Simulation summary

r²SCAN run on CaFeOS (P63mc) finished: distance between the nearest iron and oxygen atoms = 1.86 Å, distance between the nearest calcium and oxygen atoms = 2.29 Å, distance between the nearest iron and sulfur atoms = 2.35 Å
HSE06 run on Ag3NpBr6Cl2 (C2/m) finished: calculated Eg = 0.0 eV
PBEsol run on NbV2C(0 1 0) surface (Cmcm, No. 63), film 13.2 angstroms in thickness finished: calculated Eg = 0.0 eV
r²SCAN run on CaAg3O4 (Pm-3n, No. 223) (remark: metallic, and in good metals electrons carry most of the heat) finished: B/G = 5.15, longitudinal wave velocity = 5.08 km/s, shear-wave speed cs = 1.99 km/s, Debye velocity = 2.26 km/s, Debye temperature TD = 284 K, minimum lattice contribution to the thermal conductivity = 0.90 W m-1 K-1
r2SCAN+U run on Y2Mn2O7 (Fd-3m, No. 227), absolute temperature 300 K finished: frequency at 50% cumulative lattice thermal conductivity = 70 cm-1, frequency at 90% cumulative lattice thermal conductivity = 244 cm-1
r2SCAN+rVV10 run on Pb6CuTi5O17 (P4mm, No. 99) finished: ΔHf = -2.4 eV per atom
r2SCAN+rVV10 run on Rb2Li2CaBr6 (C2/m, No. 12) finished: electron density-of-states effective mass = 0.39 m_e, conduction band effective density of states Nc at 300 K = 6e+18 per cm³, energy separation to the next conduction band = 0.96 eV, hole effective mass mh* = 2.3 m_e, hole DOS mass mdh = 4.3 m_e, VB effective density of states at 300 K = 2.2e+20 per cm³
r²SCAN run on SrMnRuP2 (I-4m2, No. 119) finished: Drude plasma frequency = 2.51 eV, √⟨v_F²⟩ = 3.11 ×10⁵ m/s, figure of merit ρ0λ = 25.7 ×10⁻¹⁶ Ω m², lowest plasma frequency ωp = 1.24 eV, maximum plasma frequency = 2.94 eV, ρλ product along the best axis = 18.9 ×10⁻¹⁶ Ω m²
vdW-DF-cx run on PdAg2Cu3Sn6 (P3m1, No. 156), ε_[0001] = -1%, uniaxial finished: DOS within ~0.4 eV of EF = 0.367 states/eV per atom
r²SCAN run on CaPtAu2Ga4 (R-3m) finished: D(EF) with spin-orbit interaction = 0.37 per eV per atom
r²SCAN run on Pt15AlSn4 (P4/mmm, No. 123) finished: spectral reflectance R(λ) at 450 nm = 61 %, spectral reflectance R(λ) at 550 nm = 63 %, spectral reflectance R(λ) at 633 nm = 62 %, spectral reflectance R(λ) at 650 nm = 61 %
r²SCAN run on NaCuOsO5 (C2/c) finished: distance between the nearest osmium and oxygen atoms = 1.83 Å, distance between the nearest copper and oxygen atoms = 1.87 Å, distance between the nearest sodium and oxygen atoms = 2.36 Å
r²SCAN run on Ga4BSb5 (I-4) (remark: without LO-TO splitting) finished: highest-frequency Γ mode without LO–TO splitting = 507 cm-1
HSE06 run on CaPb2Br6 (C2/m, No. 12), sheet, layer count 2 finished: calculated Eg = 4.1 eV
r2SCAN+rVV10 run on RbLiB2Br8 (R-3) finished: CBM effective mass = 1.40 m_e
r²SCAN run on AgSnO(PO4) (C2/c, No. 15), (1 1 0) facet, terminated by Ag over O and OP, from the bulk band edges finished: surface ionization potential = 6.0 eV